Simulation summary

Crystal & Symmetry & Theory & Result \\
\hline
HfNb3N4 & R-3m & DFT (PBEsol) & unit cell volume (hexagonal axes, Z = 3) 256.6 Å³ \\
InGa2Al2As5 & I-4m2 & GFN1-xTB (tight binding) & unit cell volume 467.9 Å³; number of atoms in the cell 20 \\
GaAl4BN6 & Cm & PET-OMat-S (machine-learned potential) & unit cell volume 240.6 Å³; number of formula units Z 2; volume per atom 10.02 Å³ \\
KNa2ZnH5 & Immm & PBEsol+D3 & unit cell volume (18 atoms) 219.0 Å³ \\